{"formula": "K3BeH5", "sg": "P63mc", "xc": "r²SCAN+rVV10", "magnetic moment [μB/formula unit]": 0.00}
{"formula": "TiMgLi2O4", "sg": "Pmn21, no. 31", "xc": "r2SCAN", "magnetic moment [μB/formula unit]": 0.00}
{"formula": "Al3GaCuMgO8", "sg": "R3m, no. 160", "xc": "PBE", "remark": "another spin order may be lower", "magnetic moment [μB/formula unit]": 1.00}
{"formula": "VTaTi2O8", "sg": "P1, no. 1", "xc": "PBE", "remark": "another spin order may be lower", "magnetic moment [μB/formula unit]": 2.00}
{"formula": "Ca6CuSn2N", "sg": "Fm-3m", "xc": "r2SCAN", "magnetic moment [μB/formula unit]": 0.00}
{"formula": "Cd3Cu6Sb4S12", "sg": "R3, no. 146", "xc": "HSE06", "magnetic moment [μB/formula unit]": 0.00}
{"formula": "MnRu5", "sg": "P2/m", "xc": "PBEsol", "remark": "another spin order may be lower", "magnetic moment [μB/formula unit]": 1.20}
{"formula": "Fe2GdBaO5", "sg": "P4/mmm, no. 123", "xc": "r2SCAN", "magnetic moment [μB/formula unit]": 0.00}
{"formula": "Cr3MoBa4O12", "sg": "I4/mmm, no. 139", "xc": "r2SCAN", "remark": "another spin order may be lower", "magnetic moment [μB/formula unit]": 2.06}
{"formula": "V2Ba3O8", "sg": "R-3m, no. 166", "xc": "PBE+U", "magnetic moment [μB/formula unit]": 0.00}
{"formula": "Ta3O8", "sg": "Pmma, no. 51", "xc": "r2SCAN", "magnetic moment [μB/formula unit]": 1.00}
{"formula": "Hf2Ni2GaSb", "sg": "I-42d", "xc": "r2SCAN", "magnetic moment [μB/formula unit]": 0.00}
{"formula": "Nb3C2S2", "sg": "P-3m1, no. 164", "xc": "r2SCAN", "magnetic moment [μB/formula unit]": 0.00}
{"formula": "Ba5O4", "sg": "I4/m, no. 87", "xc": "r²SCAN+rVV10", "magnetic moment [μB/formula unit]": 0.00}
{"formula": "Cd3Ni4Mg13Sm4", "sg": "P2/m, no. 10", "xc": "r2SCAN", "remark": "4f moments left out", "magnetic moment [μB/formula unit]": 0.00}
{"formula": "Ti2CH2", "sg": "P-3m1, no. 164", "xc": "r2SCAN", "magnetic moment [μB/formula unit]": 0.00}